{"formula": "indium sulfide bromide", "sg": "P3m1, no. 156", "xc": "r2SCAN+rVV10", "indium electric field gradient (V_zz) [×10²¹ V/m²]": 9.43, "EFG asymmetry (In)": 0.00, "absolute value of eQV_zz/h at the indium nucleus [MHz]": 176, "highest In NQR frequency [MHz]": 29.3, "sulfur electric field gradient (V_zz) [×10²¹ V/m²]": -5.41, "EFG asymmetry (S)": 0.00}
{"formula": "Y3RhPt2Ga2Sn", "sg": "Amm2, no. 38", "xc": "DFT-r2SCAN", "rhodium electric field gradient (V_zz) [×10²¹ V/m²]": 7.39, "EFG asymmetry (Rh)": 0.67, "gallium electric field gradient (V_zz) [×10²¹ V/m²]": 1.48, "EFG asymmetry (Ga)": 0.12, "absolute value of eQV_zz/h at the gallium nucleus [MHz]": 6.13, "highest Ga NQR frequency [MHz]": 3.07}
{"formula": "RbAlSi", "sg": "P4/nmm, no. 129", "xc": "DFT-r2SCAN", "rubidium electric field gradient (V_zz) [×10²¹ V/m²]": 2.58, "EFG asymmetry (Rb)": 0.00, "absolute value of eQV_zz/h at the rubidium nucleus [MHz]": 8.33, "highest Rb NQR frequency [MHz]": 4.16, "aluminum electric field gradient (V_zz) [×10²¹ V/m²]": -0.41, "EFG asymmetry (Al)": 0.00}
{"formula": "Mn5Ru", "sg": "C2/m, no. 12", "xc": "DFT-r2SCAN", "ruthenium electric field gradient (V_zz) [×10²¹ V/m²]": 1.98, "EFG asymmetry (Ru)": 0.50, "absolute value of eQV_zz/h at the ruthenium nucleus [MHz]": 22.0, "highest Ru NQR frequency [MHz]": 6.32}
{"formula": "TlCaInSe3", "sg": "Cmcm, no. 63", "xc": "r2SCAN+rVV10", "indium electric field gradient (V_zz) [×10²¹ V/m²]": -11.4, "EFG asymmetry (In)": 0.35, "absolute value of eQV_zz/h at the indium nucleus [MHz]": 212, "highest In NQR frequency [MHz]": 35.0}
{"formula": "NiPdAu2", "sg": "P4/mmm", "xc": "DFT-r2SCAN", "nickel electric field gradient (V_zz) [×10²¹ V/m²]": -7.54, "EFG asymmetry (Ni)": 0.07, "absolute value of eQV_zz/h at the nickel nucleus [MHz]": 29.5, "highest Ni NQR frequency [MHz]": 14.8, "palladium electric field gradient (V_zz) [×10²¹ V/m²]": -0.35}
{"formula": "K2NaInP2", "sg": "Ibam", "xc": "r2SCAN+rVV10", "potassium electric field gradient (V_zz) [×10²¹ V/m²]": -1.20, "EFG asymmetry (K)": 0.19, "absolute value of eQV_zz/h at the potassium nucleus [MHz]": 1.75, "highest K NQR frequency [MHz]": 0.883, "sodium electric field gradient (V_zz) [×10²¹ V/m²]": 0.84, "EFG asymmetry (Na)": 0.22}
{"formula": "Ag3VO4", "sg": "Pmn21", "xc": "DFT-r2SCAN", "vanadium electric field gradient (V_zz) [×10²¹ V/m²]": -1.05, "EFG asymmetry (V)": 0.49, "absolute value of eQV_zz/h at the vanadium nucleus [MHz]": 1.33, "highest V NQR frequency [MHz]": 0.277}